Simulation summary

formula  symmetry  case  method  result
Tl2Pb2Te3  C2/m, No. 12  -  r2SCAN+rVV10 shifted to the HSE06 gap  zero-frequency electronic refractive index 4.08; ε_inf 16.7; refractive index n (λ = 589 nm) 5.86; Δn(λ → ∞) 0.470; birefringence at 589 nm 1.667; direct optical absorption onset E_onset at 1 μm⁻¹ 1.45 eV
BaYAgS3  P21/m  -  r2SCAN+rVV10  energy above the convex hull 15 meV/atom; cohesive energy 5.07 eV atom⁻¹; ρ_calc 4.78 g/cc
Cd4Te2SeS  I-42m, No. 121  hole transport  HSE06 + spin-orbit coupling  peak relaxation-time-normalized power factor at room temperature 5.8 ×10¹⁰ W/(m K² s); peak relaxation-time-normalized power factor at 600 K 22 ×10¹⁰ W/(m K² s); peak relaxation-time-normalized power factor at 900 K 42 ×10¹⁰ W/(m K² s)
BaBi2O6  Fddd, No. 70  -  r2SCAN shifted to the HSE06 gap  computed offset of the absorption onset above the band gap 0.57 eV; direct optical absorption onset E_onset at 10 μm⁻¹ 3.54 eV; α_direct at λ = 589 nm 0.00 per μm; ideal solar cell efficiency for a 0.5 μm thick absorber with direct absorption only 6.3 %